La₂CaSe₄ [#227]; PET-MAD-S 1.6 (machine-learned potential); longitudinal acoustic velocity (polycrystalline average) 3.371 km s⁻¹; transverse sound velocity v_t of the polycrystalline aggregate 1.110 km s⁻¹; Debye temperature derived from elastic moduli 115.8 K
Si₂GeP₄ [#74]; HSE; longitudinal acoustic velocity (polycrystalline average) 6.823 km s⁻¹; transverse sound velocity v_t of the polycrystalline aggregate 3.332 km s⁻¹; Debye temperature derived from elastic moduli 428.7 K
Y2Sc2Se3S [Pm]; GGA-PBEsol; longitudinal acoustic velocity (polycrystalline average) 5.533 km s⁻¹; transverse sound velocity v_t of the polycrystalline aggregate 3.191 km s⁻¹; Debye temperature derived from elastic moduli 383.8 K
Pt₂MoTa₅ [#115]; GGA-PBEsol; longitudinal acoustic velocity (polycrystalline average) 4.727 km s⁻¹; transverse sound velocity v_t of the polycrystalline aggregate 2.443 km s⁻¹; Debye temperature derived from elastic moduli 318.9 K